Simulation summary

When VNa$_{2}$KO$_{4}$ [#121] is calculated with vdW-DF3-opt2, the lowest optical phonon frequency at Γ (imaginary shown as negative) is 119.4 1/cm. We ran LDA on a neutral vacant antimony site (site 2 of 2) in Ga$_{3}$PSb$_{2}$ [#156] (24 atoms per supercell) and found that its DOS near E$_{F}$ (about ±0.4 eV) is 0.170 states/eV per atom. When Pt$_{3}$CaP [#129] is calculated with r²SCAN, the volume per atom is 17.6 A^3/atom. We ran r²SCAN on ZnAu$_{6}$Ag$_{3}$ [#11] and found that its density of states at the Fermi level with spin-orbit coupling is 0.29 per eV per atom.